Calculations on V2CuBaNa2O8 (space group No. 15) with r2SCAN yield a unit cell volume (56 atoms) of 746.5 Å³.
Calculations on Ni3Sn-type InNi3 with PBEsol yield a unit cell volume (8 atoms) of 100.0 Å³.